Q: What does r2SCAN give for InGaAs2(110) with an Al overlayer?
A: The specific interfacial energy is 0.42 J/m².

Task: estimate the r2SCAN result for ErBi on AlN(000-1).
Answer: specific interfacial energy 1.06 J/m²